With r2SCAN+U, we obtain for F4SV2 [P4/nmm] a largest altermagnetic splitting between spin-up and spin-down bands of 0.04 eV, an avg. altermagnetic splitting ΔE_avg of 0.006 eV and an E(lowest non-altermagnetic order) − E(lowest altermagnetic order) of 0.0 meV per magnetic atom. With r2SCAN meta-GGA, we obtain for the (110) surface of Au4Al3 [I4/mmm] a workfunction of 4.71 eV. With r2SCAN+U shifted to the HSE06 gap, we obtain for Na2NiO4Pt [P2/m] a calculated blueshift of the absorption onset from the bandgap of 0.58 eV, an optical absorption edge at 10 μm⁻¹ (direct transitions only) of 4.12 eV, a direct-transition absorption coefficient α(589 nm) of 0.00 per μm and a η_max of an ideal 0.5 μm thick solar cell (direct transitions only) of 2.6 %. With r2SCAN shifted to the HSE06 gap, we obtain for Ga3N5Sr3 [P-1] a calculated blueshift of the absorption onset from the bandgap of 0.13 eV, an optical absorption edge at 10 μm⁻¹ (direct transitions only) of 3.78 eV, a direct-transition absorption coefficient α(589 nm) of 0.00 per μm and a η_max of an ideal 0.5 μm thick solar cell (direct transitions only) of 9.2 %. Calculations on N-site O complexed with a N vacancy defect in AlN (aluminium nitride) with HSE06 hybrid DFT (remark: O_N–v_N(+4) may not be converged) yield a binding energy (Fermi energy at the valence band edge, > 0 is attractive) of -1.34 eV. Calculations on La vacancy in SrLaAgSe2S [Cmcm] with r2SCAN+rVV10 with HSE06 band edges (remark: further charges may be stable) yield a (+1/0) charge transition level above the VBM of 0.76 eV, a donor ionization energy (+1/0) of 1.55 eV, a (-2/-3) charge transition level above the VBM of 1.09 eV and a (-2/-3) charge transition level below the CBM of 1.22 eV. With r2SCAN meta-GGA, we obtain for B4GaNa3O9 [P21/m] (for T = 600 K) an a-axis lattice thermal conductivity of 1.3 W/(m K), a b-axis lattice thermal conductivity of 2.0 W/(m K) and a lattice part of the thermal conductivity along c of 2.0 W/(m K). With r2SCAN+rVV10, we obtain for Bi2GaKRb2 [Ibam] a rubidium electric field gradient (Vzz) of -4.68 ×10²¹ V/m², an asymmetry parameter η of the Rb EFG tensor of 0.32, a Rb quadrupolar coupling constant CQ (absolute value) of 15.1 MHz, a Rb NQR frequency ν_NQR (highest line) of 7.68 MHz, a potassium electric field gradient (Vzz) of 2.24 ×10²¹ V/m² and an asymmetry parameter η of the K EFG tensor of 0.82. Calculations on AgCl5Li4 [R3m] (uniaxially strained by +2% along [1-100]) with r2SCAN meta-GGA yield an average volume per atom of 21.7 Å^3/atom. Calculations on MnN2Sr [P21/c] with r2SCAN+U and HSE06 yield a static relative permittivity of 20.1. Calculations on BiO8Pt6 [Pm-3] with r2SCAN meta-GGA yield a K0 of 203 GPa. Calculations on C12H18O2 [P-1] with r2SCAN+rVV10 yield an average QTAIM atomic volume of C of 7.8 Å3, an average QTAIM atomic volume of H of 6.3 Å3 and an average QTAIM atomic volume of O of 16.8 Å3.